DFT results

rhombohedral MgMnO3 (#148), temperature: 300
functional: r²SCAN+U
four-phonon contribution to the total scattering rate of heat-carrying phonons at room temperature (BTE, r2SCAN+U): 4.0 %
MFP above which phonons contribute half of κL at room temperature from the Boltzmann transport equation with r²SCAN+U: 59.6 nm